First-principles data

- Mg₂Y₃Sn (P3̄m1): DFT (PBEsol) volume of the conventional unit cell (6 atoms) 154.6 Å³
- Ge₈Cd₂SeS₅Te₄ (Cm): MACE-MPA-0 (machine-learned potential) volume of the conventional unit cell (40 atoms) 989.3 Å³, volume per atom 24.73 Å³
- SrPtZn (P-6m2): r²SCAN+rVV10 volume of the conventional unit cell (3 atoms) 69.54 Å³
- Sc2TaMn2 (Cmmm): DFT (PBEsol) volume of the conventional unit cell (10 atoms) 171.0 Å³, volume per atom 17.10 Å³
- RbK₂I₃ (Immm): r2SCAN meta-GGA volume of the conventional unit cell 559.8 Å³, number of atoms in the cell 12
- Bi₄As₃S (Pm): r²SCAN+rVV10 volume of the conventional unit cell (8 atoms) 215.9 Å³
- Rh₄As₄Te₃S (Cm): r2SCAN meta-GGA volume of the conventional unit cell (24 atoms) 473.0 Å³
- Ag₂₃SnTcSb₇O₃₂ (C2): r2SCAN meta-GGA volume of the conventional unit cell (128 atoms) 1784 Å³
- zinc-blende HgSe (F-43m): Stillinger-Weber (force field) volume of the conventional unit cell (Z = 4) 225.2 Å³
- Ge₂Sb₂Se₅ (Cm): r2SCAN meta-GGA volume of the conventional unit cell (18 atoms) 479.9 Å³, volume per atom 26.66 Å³
- Cu3SbTe4 (I-42m): optB88-vdW volume of the conventional unit cell (16 atoms) 459.2 Å³, volume per atom 28.70 Å³
- LiF (P6₃/mmc): mBEEF volume of the conventional unit cell 36.80 Å³, number of atoms in the cell 4
- NaCl-type LiH: PBEsol+D3(BJ) volume of the conventional unit cell 59.85 Å³, number of formula units Z 4, volume per atom 7.482 Å³
- Au₆In₂Ag (C2/m): r2SCAN meta-GGA volume of the conventional unit cell 333.4 Å³, number of atoms in the cell 18
- Y3GaGe (Pnma): r2SCAN meta-GGA volume of the conventional unit cell 533.6 Å³, number of formula units Z 4
- magnesite (MgCO₃) (R3̄c): DFT (PBEsol) volume of the conventional unit cell (hexagonal axes, Z = 6) 281.0 Å³
- CoNi₅Cu (Cm): r2SCAN meta-GGA volume of the conventional unit cell 149.2 Å³, number of formula units Z 2, volume per atom 10.66 Å³
- chalcopyrite MgSiN₂: MACE-MPA-0 (machine-learned potential) volume of the conventional unit cell 173.1 Å³, number of formula units Z 4
- ScBiO₂Se (I4mm): DFT (PBEsol) volume of the conventional unit cell 163.1 Å³, number of atoms in the cell 10, volume per atom 16.31 Å³
- spinel CdIn2O4 (Fd-3m): r²SCAN+rVV10 volume of the conventional unit cell (56 atoms) 771.6 Å³
- GaAlN₂ (Pmmn): r2SCAN meta-GGA volume of the conventional unit cell (8 atoms) 70.62 Å³, volume per atom 8.828 Å³
- Ca4Bi2PN (Amm2): PET-MAD-S 1.6 (machine-learned potential) volume of the conventional unit cell 425.3 Å³, number of atoms in the cell 16, volume per atom 26.58 Å³
- Ta3Nb3In2 (Pmm2): MACE-MPA-0 (machine-learned potential) volume of the conventional unit cell 150.3 Å³, number of formula units Z 1
- In₄AsPSb₂ (I4̄): r2SCAN meta-GGA volume of the conventional unit cell 494.2 Å³, number of formula units Z 2